First-principles data

With r²SCAN+rVV10, we obtain for zirconium titanium telluride (ZrTi₂Te₄) [C2/m, #12] a unit cell volume (14 atoms) of 360.2 Å³ and a volume per atom of 25.73 Å³. With DFT-LDA, we obtain for AlGaTe2 [Cm] a cell volume of 709.4 Å³ and a number of atoms in the cell of 24.